CsMn(HSO$_4$)(SO$_4$)·2H$_2$O (P1) was studied in r2SCAN+U, where its mean electron mass equals 0.51 electron masses.

TiS (P63/mmc) (-0.8% biaxial strain in the (10-10) plane) was studied in HSE06 (remark: doubtful: the average over energy may be far from the value at the Fermi level itself, and can even change the other way), where its density of states within about 0.2 eV of the Fermi level equals 0.345 states/eV per atom.

RuSi$_3$ (C2/c) was studied in r²SCAN, where its energy of formation equals -0.35 eV per atom.

Within r2SCAN+rVV10, Li$_2$CsI$_2$Cl (Cmcm) is found to have a quadrupole coupling size (Li) of 0.042 MHz, a highest NQR line (Li) of 0.022 MHz, a field gradient Vzz (I) of -4.44 ×10²¹ V/m², a field gradient's asymmetry (I) of 0.95, a quadrupole coupling size (I) of 73.9 MHz and a highest NQR line (I) of 19.7 MHz.